Crystal & Symmetry & System & Functional & Result \\
\hline
zinc-blende BP & F-43m & +1.5% uniaxial strain along [111], other dimensions held & WC & strain energy per atom 3.265 meV per atom; stress along the uniaxial loading direction (positive for tension) 5.844 GPa \\
ceria (CeO2) & Fm-3m & +1.5% biaxial strain in the (001) plane, other dimensions held & SevenNet-l3i5 (machine-learned potential) & strain energy per atom 7.719 meV per atom; mean in-plane stress (negative in compression) 5.886 GPa \\
InGaAsSb & Pmm2 & -1.5% [010] uniaxial strain & BLYP & strain energy per atom 1.549 meV per atom; stress along the uniaxial loading direction (positive for tension) -1.031 GPa \\
zinc blende GaAs & - & biaxially strained by -4.5% in the (111) plane & PBE & strain energy per atom 49.52 meV per atom; mean in-plane stress (negative in compression) -7.864 GPa \\